First-principles data

| Formula | Space group | Theory | Result |
|---|---|---|---|
| ordered Mg2.5Zn0.5Ga2 | P4/mmm, No. 123 | r2SCAN meta-GGA | unit cell volume (10 atoms) 183.8 Å³; volume per atom 18.38 Å³ |
| Nb2Os3Sn2 | R3m | PET-OMat-S+D3(BJ) (machine-learned potential) | unit cell volume (hexagonal axes, Z = 3) 372.6 Å³ |
| palladium nickel silicide PdNiSi2 | Pmn21, No. 31 | SevenNet-l3i5 (machine-learned potential) | cell volume (Z = 2) 109.3 Å³ |
| Mo5RhIr4 | P4/mmm | r2SCAN meta-GGA | unit cell volume 147.0 Å³; number of formula units Z 1; volume per atom 14.70 Å³ |